- GeSb2Te4 in Pbam: r2SCAN + SOC (remark: The undoped crystal's own electrons and holes change the coefficient by 10 μV/K or more up to 10¹⁸ per cm³ at 300 K, up to 10²⁰ at 600 K and up to 10²⁰ at 900 K, and the second set's often at heavier doping and lower temperature too. Those values, of which some even have their sign reversed, hang on the gap, and on giving electrons and holes the same relaxation time. r2SCAN usually makes a gap too narrow. HSE06 gives these bands a gap of 0.38 eV) intrinsic Seebeck coefficient along the a axis at 300 K 136 μV/K, intrinsic Seebeck coefficient along the a axis at 600 K 92 μV/K, intrinsic Seebeck coefficient along the a axis at 900 K 77 μV/K, Seebeck coefficient along b at zero doping and T = 300 K -416 μV/K, Seebeck coefficient along b at zero doping and T = 600 K -247 μV/K, Seebeck coefficient along b at zero doping and T = 900 K -167 μV/K
- CdIn2GeN4 in I-42m: r2SCAN + SOC (remark: The undoped crystal's own electrons and holes change the coefficient by 10 μV/K or more up to 10¹⁹ per cm³ at 600 K and up to 10²⁰ at 900 K, and the second set's often at heavier doping and lower temperature too. Those values, of which some even have their sign reversed, hang on the gap, and on giving electrons and holes the same relaxation time. r2SCAN usually makes a gap too narrow. HSE06 gives these bands a gap of 1.16 eV) intrinsic Seebeck coefficient along the a axis at 300 K -622 μV/K, intrinsic Seebeck coefficient along the a axis at 600 K -275 μV/K, intrinsic Seebeck coefficient along the a axis at 900 K -176 μV/K, S_c (undoped, 300 K) -587 μV/K, S_c (undoped, 600 K) -292 μV/K, S_c (undoped, 900 K) -190 μV/K
- BaTeSe in Imm2: HSE06 + SOC S_c (undoped, 300 K) -1 μV/K, S_c (undoped, 600 K) 5 μV/K, S_c (undoped, 900 K) 12 μV/K
- Bi4SnTe7 in P-3m1: r2SCAN + SOC (remark: The undoped crystal's own electrons and holes change the coefficient by 10 μV/K or more up to 10¹⁹ per cm³ at 300 K, up to 10²⁰ at 600 K and up to 10²⁰ at 900 K, and the second set's often at heavier doping and lower temperature too. Those values, of which some even have their sign reversed, hang on the gap, and on giving electrons and holes the same relaxation time. r2SCAN usually makes a gap too narrow. HSE06 gives these bands a gap of 0.06 eV) 300 K thermoelectric power (TEP) without doping 80 μV/K
- Nb2Co2GaBi in I-42d: r2SCAN + SOC (remark: The undoped crystal's own electrons and holes change the coefficient by 10 μV/K or more up to 10¹⁹ per cm³ at 900 K, and the second set's often at heavier doping and lower temperature too. Those values hang on the gap, and on giving electrons and holes the same relaxation time. HSE06 gives these bands a gap of 1.25 eV) 600 K thermoelectric power (TEP) without doping -34 μV/K, 900 K thermoelectric power (TEP) without doping -112 μV/K
- LiScS2 in R-3m: r2SCAN + SOC intrinsic Seebeck coefficient along the a axis at 900 K -226 μV/K, S_c (undoped, 900 K) -177 μV/K
- 1T-platinum disulphide: r2SCAN + SOC (remark: The undoped crystal's own electrons and holes change the coefficient by 10 μV/K or more up to 10¹⁸ per cm³ at 600 K and up to 10¹⁹ at 900 K, and the second set's often at heavier doping and lower temperature too. Those values, of which some even have their sign reversed, hang on the gap, and on giving electrons and holes the same relaxation time. r2SCAN usually makes a gap too narrow. HSE06 gives these bands a gap of 1.29 eV) 600 K thermoelectric power (TEP) without doping -258 μV/K, 900 K thermoelectric power (TEP) without doping -174 μV/K
- Ag2HgSiTe3Se in Cm: HSE06 + SOC thermopower S (undoped, best-conducting direction, 600 K) -248 μV/K, thermopower S (undoped, best-conducting direction, 900 K) -250 μV/K, thermopower S at 600 K (undoped, direction of second-highest electrical conductivity) -284 μV/K, thermopower S at 900 K (undoped, direction of second-highest electrical conductivity) -271 μV/K, S (undoped, third-best conducting axis, 600 K) -496 μV/K, S (undoped, third-best conducting axis, 900 K) -243 μV/K
- NaLi3Si6 in Pnma: HSE06 + SOC 300 K thermoelectric power (TEP) without doping 169 μV/K, 600 K thermoelectric power (TEP) without doping 53 μV/K
- AuInSnSe3 in Cmcm: HSE06 + SOC 300 K thermoelectric power (TEP) without doping 108 μV/K, 600 K thermoelectric power (TEP) without doping 8 μV/K, 900 K thermoelectric power (TEP) without doping 0 μV/K
- GeIr2Se5 in P2/m: r2SCAN + SOC (remark: The undoped crystal's own electrons and holes change the coefficient by 10 μV/K or more up to 10¹⁸ per cm³ at 600 K and up to 10¹⁹ at 900 K, and the second set's often at heavier doping and lower temperature too. Those values, of which some even have their sign reversed, hang on the gap, and on giving electrons and holes the same relaxation time. r2SCAN usually makes a gap too narrow. HSE06 gives these bands a gap of 1.30 eV) 600 K thermoelectric power (TEP) without doping -282 μV/K, 900 K thermoelectric power (TEP) without doping -212 μV/K
- Ag2InGaTe2Se2 in C2: r2SCAN + SOC (remark: The undoped crystal's own electrons and holes change the coefficient by 10 μV/K or more up to 10¹⁸ per cm³ at 600 K and up to 10¹⁹ at 900 K, and the second set's often at heavier doping and lower temperature too. Those values, of which some even have their sign reversed, hang on the gap, and on giving electrons and holes the same relaxation time. r2SCAN usually makes a gap too narrow. HSE06 gives these bands a gap of 0.99 eV) 300 K thermoelectric power (TEP) without doping -708 μV/K, 600 K thermoelectric power (TEP) without doping -359 μV/K, 900 K thermoelectric power (TEP) without doping -244 μV/K